| crystal | symmetry | case | functional | remark | result |
|---|---|---|---|---|---|
| CuAlO2, doped with 10^20.66 cm⁻³ Mg, grown at 1100 °C with anion share 0.6 and copper share 1 and 10^−4 bar of hydrogen, annealed at 775 °C | - | - | r²SCAN | hydrogen from H2 or its compound with the anion, whichever gives it the lower chemical potential; in holes, at the solubility limit | log10 of the doping limit per cubic centimeter 20.66 |
| NaAgPb2F6 | R3 | - | r2SCAN | - | calculated E_gap 3.71 eV |
| ordered InSe₀.₅S₀.₅ | No. 164 | 2D slab, 1-layer-thick film | PBE+D3 | - | energy of cleavage 0.29 J m⁻² |
| AcP (actinium phosphide) | No. 225 | - | r²SCAN+rVV10 | - | E_f -1.75 eV per atom |
| NbPO₅ (niobium oxyphosphate) | No. 10 | - | r²SCAN, of the electrons alone, at long wavelengths | - | n 1.937; birefringence magnitude 0.118 |
| B2 LuAu | - | - | PET-OMAD-S (machine-learned potential) | - | E_f -0.86 eV per atom |
| CoPa₂O₆ | No. 15 | - | r²SCAN+U | - | net spin moment 0.00 Bohr magnetons per atom |
| Pt₂AlSn₂ | No. 115 | - | PBEsol | - | atomic volume 22.8 Å3/atom |
| Sc₂AlC₂ | No. 139 | - | PBEsol | - | calculated E_gap 0.00 eV |
| ordered WS₁.₅Se₀.₅ | No. 6 | 2D slab, 1-layer-thick film | PET-MAD-S 1.6+D3(BJ) (machine-learned potential) | - | energy of cleavage 0.49 J m⁻² |
| Ac₂NiReO₆ | No. 14 | - | r²SCAN+U | - | net spin moment 0.00 Bohr magnetons per atom |
| Na₂Pd₄TlIn | No. 123 | - | r²SCAN, quasi-harmonic to first order | - | average linear CTE at 300 K (r2SCAN) 20.6 ppm/K; average Grüneisen parameter at 300 K (r2SCAN) 2.37; αV BT (300 K, r²SCAN) 5.44 MPa/K |